Crystal & Symmetry & Functional & Result \\
\hline
trigonal CeYGeCl$_{2}$ & P3m1, no. 156 & r2SCAN+rVV10 & field gradient Vzz (Y) 2.44 ×10²¹ V/m²; field gradient's asymmetry (Y) 0.00; field gradient Vzz (Ge) -0.82 ×10²¹ V/m²; field gradient's asymmetry (Ge) 0.04; quadrupole coupling size (Ge) 3.87 MHz; highest NQR line (Ge) 0.646 MHz \\
cubic CaY$_{7}$ & Fm$\bar{3}$m, no. 225 & DFT-r2SCAN & field gradient Vzz (Ca) 0.93 ×10²¹ V/m²; field gradient's asymmetry (Ca) 0.00; quadrupole coupling size (Ca) 0.920 MHz; highest NQR line (Ca) 0.197 MHz \\
NiSnAs & Pmn21 & DFT-r2SCAN & field gradient Vzz (Ni) -2.89 ×10²¹ V/m²; field gradient's asymmetry (Ni) 0.51; quadrupole coupling size (Ni) 11.3 MHz; highest NQR line (Ni) 5.89 MHz; field gradient Vzz (Sn) -11.6 ×10²¹ V/m²; field gradient's asymmetry (Sn) 0.05 \\
orthorhombic Hf$_{2}$Fe$_{2}$Al & Immm, no. 71 & DFT-r2SCAN & field gradient Vzz (Hf) -11.8 ×10²¹ V/m²; field gradient's asymmetry (Hf) 0.25; quadrupole coupling size (Hf) 964 MHz; highest NQR line (Hf) 205 MHz; field gradient Vzz (Fe) -3.46 ×10²¹ V/m²; field gradient's asymmetry (Fe) 0.20 \\